r2SCAN meta-GGA run on SnCoTi4 in P4/mcc, No. 124, 119Sn Mössbauer resonance finished: isomeric shift of Sn referred to CaSnO3 or SnO2 = 1.74 mm/s, ΔE_Q(Sn) = -1.17 mm/s, Sn-site V_zz = 14.1 ×10²¹ V/m², EFG asymmetry (Sn) = 0.00
r2SCAN meta-GGA run on Ag2SrSiSeS3 in P1, No. 1 (remark: signs depend on the cell's orientation) finished: piezoelectric modulus d31 = 3.2 pC/N, piezoelectric modulus d32 = -4.5 pC/N, piezoelectric modulus d33 = 0.1 pC/N, piezoelectric modulus d34 = -12.9 pC/N, piezoelectric modulus d35 = 6.6 pC/N, piezoelectric modulus d36 = -0.4 pC/N
r2SCAN meta-GGA run on AlIn2Pt2PdHf3 in Amm2, No. 38 finished: Pd-site V_zz = 7.27 ×10²¹ V/m², EFG asymmetry (Pd) = 0.10, magnitude of C_Q(Pd) = 116 MHz, maximum palladium nuclear quadrupole resonance (NQR) frequency = 34.7 MHz, In-site V_zz = 5.70 ×10²¹ V/m², EFG asymmetry (In) = 0.85
r2SCAN meta-GGA run on Mo8Ta3 in C2/m, No. 12, Hf on the Ta site (site 2 of 2), 1 out of 9 finished: unit-cell parameter a = 13.19 Å, unit-cell parameter b = 4.507 Å, lattice constant c = 6.966 Å, average nearest-neighbor distance at the 8-coordinate dopant site = 2.812 Å, relative change in mean atomic volume = 0.442 %
r2SCAN meta-GGA run on HfTiN2 in R-3m finished: ΔH_f = -1.91 eV atom⁻¹
r2SCAN meta-GGA run on SnPt2Gd in P6_3/mmc, No. 194 finished: interband imaginary permittivity ε″ at 3 eV = 10, interband imaginary permittivity ε″ at 5 eV = 9.5
r2SCAN+U run on Mg2HfVO6 in P1 finished: 44 component of the elastic stiffness tensor in Voigt notation = 97.5 GPa, 55 component of the elastic stiffness tensor in Voigt notation = 87.3 GPa, 66 component of the elastic stiffness tensor in Voigt notation = 96.8 GPa, 14 component of the elastic stiffness tensor in Voigt notation = 2.6 GPa, 15 component of the elastic stiffness tensor in Voigt notation = -17.5 GPa, 16 component of the elastic stiffness tensor in Voigt notation = 6.3 GPa
r2SCAN+U run on V4MgO10 in Amm2, No. 38, at T = 300 K finished: phonon frequency below which 50% of the heat is carried = 65 cm⁻¹, phonon frequency below which 90% of the heat is carried = 434 cm⁻¹